Simulation summary

We ran HISS on AgInSeS [#24] and found that its excess enthalpy over a mechanical mixture of I-42d AgInSe₂ and I-42d AgInS₂ is 4.305 meV atom⁻¹.